Computed values

C7H14O6P2 (C2/c) by HSE06 => calculated direct gap Eg^dir 7.50 eV, calculated band gap including spin-orbit coupling 7.49 eV
Nb6VZn (I4/mmm) by r2SCAN => cell volume per atom 17.1 Å3/atom
Cmcm AgCuS(010) on Pmc21 InGaN2(100) [wurtzite (11-20)] by r2SCAN+rVV10 with HSE06 band edges => valence band step from InGaN2 to AgCuS 0.89 eV, conduction band step from InGaN2 to AgCuS 0.42 eV
AgO3Se (P-1), sheet, number of layers: 1 by r2SCAN+D3(BJ) => cleavage energy Ecl 0.35 J m⁻²
AsCaCdH (P63mc) by PBEsol (remark: doubtful) => direction-averaged optical dielectric constant 9.647, orientationally averaged refractive index in the long-wavelength limit 3.106
CaO4Ti2 (Cmcm), Fe-for-Ca substitution, 1/6 substitution by r2SCAN (remark: doubtful: the cells may be in different spin or electronic states, so their differences needn't come from the stated change) => N(E) within ~0.4 eV of EF 0.309 states/eV per atom
As3InNi4Sr2 (P-4m2) by r2SCAN => modulus of rigidity (G) 42.7 GPa, elastic modulus 112 GPa, transverse contraction ratio 0.31, ρ 6.97 g/cm^3, bulk modulus (K) 96.4 GPa
MgO4Zn3 (Cm), Al-for-Zn substitution, site at 0.75 0 0.41, multiplicity 2, Wyckoff letter a by r2SCAN with HSE06 band edges (remark: further charges may be stable) => ε(+/0) − Ev 3.02 eV, Ec − ε(+/0) 0.05 eV
O4SbY (C2/c) by r2SCAN => ΔEf -2.59 eV atom⁻¹
Cu3O5Sr2 (Cmmm) by HSE06 (remark: doubtful: it relaxed to a cell whose proportions differ from the given one's by over 8%) => cell volume per atom 13.5 Å3/atom
a-In14Ga8Te73Se5 (at.%) by r2SCAN+rVV10 (remark: a learned potential made the glass; this method failed its lab check; its conductivities tend to be low) => κAF at 100 K 0.129 W/m-K, κAF at 150 K 0.133 W/m-K, κAF at 200 K 0.135 W/m-K, κAF at 250 K 0.136 W/m-K, κAF at 400 K 0.137 W/m-K, κAF at 500 K 0.137 W/m-K
Ba2H6Pt (Cmce), electrons by HSE06+SOC => Seebeck coefficient α for a doping density of 1e+18/cm³ at 600 K -637 μV/K, Seebeck coefficient α for a doping density of 1e+19/cm³ at 600 K -439 μV/K, Seebeck coefficient α for a doping density of 1e+20/cm³ at 600 K -249 μV/K, Seebeck coefficient α for a doping density of 1e+21/cm³ at 600 K -102 μV/K
CdMg2Se4Zn (I-42m) by HSE06 => ΔEf -1.11 eV atom⁻¹
Ag2GeS3 (Cmc21) by r2SCAN => electron-phonon contribution to the band gap temperature coefficient at 300 K (fixed lattice) -0.06 meV/K, band gap ZPR at fixed lattice parameters -81 meV, phonon-induced band gap shift at 300 K (fixed lattice, including zero-point motion) -69 meV
ruthenium aluminide (110)/germanium selenide (100) interface by r2SCAN+rVV10 with HSE06 band edges (remark: this method failed a lab check: a barrier's change between two metals on one substrate) => Ec − EF at the interface 0.435 eV, EF − Ev at the interface 0.897 eV
S8VWZr2 (Pmm2) by SevenNet-0 (machine-learned potential) (remark: doubtful: it includes the strain energy of another functional's geometry) => ΔEf -1.05 eV atom⁻¹
C3La2N6 (C2/m) by r2SCAN => ρ 4.00 g/cm^3, E_hull (compound itself excluded from the hull) -335 meV per atom, atomisation energy per atom 6.33 eV atom⁻¹
Y2PdPt (Pmn21) by r2SCAN => interband ε2 at 3 eV 11, interband ε2 at 5 eV 7.4
Cr2K2S6Ti (C2/m) by r2SCAN shifted to the HSE06 gap => calculated optical absorption onset relative to Eg 0.13 eV, threshold energy for direct absorption of 10 per micrometer 2.09 eV, η_max of an ideal 0.5 μm thick solar cell (direct transitions only) 21.5 %
Cu2PdPt9 (P4/mmm) by r2SCAN => 450 nm reflectance 68 %, 550 nm reflectance 75 %, 633 nm reflectance 76 %, 650 nm reflectance 76 %
La3AlO6 (Cmc21), N on O's site, site 4a at 0 0.45 0.69, in the growth that favours it most by r2SCAN with HSE06 band edges (remark: further charges may be stable) => E_f(q = +3, EF = E_VBM) -2.62 eV, E_f(q = +2, EF = E_VBM) -1.35 eV, E_f(q = 0, EF = E_VBM) 1.80 eV, E_f(q = -1, EF = E_VBM) 4.23 eV
La3Au2Zn4 (C2/m) by r2SCAN => C46 -10.5 GPa
Si2Ti (P3212), Zn-for-Ti substitution, 1/9 substitution by HSE06 (remark: doubtful: the average over energy may be far from the value at the Fermi level itself, and can even change the other way) => N(E) within ~0.4 eV of EF 0.288 states/eV per atom
AgBa2Ir3Sn4 (P-4m2) by r2SCAN => ρ 9.90 g/cm^3
InAlPAs (P3m1) by PET-OMAD-S (machine-learned potential) => bulk modulus B 65 GPa
As4Ba2Sr (Fdd2), C-for-As substitution, at (0.08, 0, 0.01) on the 16b Wyckoff position by r2SCAN+rVV10 with HSE06 band edges => 0–0 transition energy for hole capture starting from charge state -1 1.02 eV, lattice reorganization energy λ (h⁺ capture, initial q = -1) 0.34 eV, ⟨ħω⟩ (h⁺ capture, initial q = -1) 26 meV, Huang–Rhys factor (lower bound) for hole capture in the -1 charge state 13.1, classical hole capture barrier from the configuration coordinate diagram (initial charge -1) 0.34 eV, peak photon energy emitted if hole capture by the -1 charge state is radiative 0.68 eV
BNaS2 (R-3c) by r2SCAN => highest polar LO phonon frequency 946 cm⁻¹
Br2Cl2Cs2Eu (I4/mmm) by r2SCAN+rVV10 => band center ε_4p − E_VBM of occupied Br states -4.35 eV, occupation n_3p per Cl atom 5.5, band center ε_3p − E_VBM of occupied Cl states -5.64 eV
RuTi2Zr (Immm) by r2SCAN => modulus of rigidity (G) 72.3 GPa, elastic modulus 185 GPa, transverse contraction ratio 0.28, ρ 6.94 g/cm^3, bulk modulus (K) 141 GPa, elastic anisotropy (universal index) 0.11
Rh5Ge (C2/m), at 9 GPa by vdW-DF3-opt2 => N(E) within ~0.2 eV of EF 1.120 states/eV per atom
ZrO2 (Pnma) by r2SCAN => C11 264 GPa, C12 125 GPa, C13 119 GPa, C22 304 GPa, C23 77.0 GPa, C33 305 GPa
CoTe5Y6 (C2/m) by r2SCAN+rVV10 => magnetic moment 0.00 μ_B/atom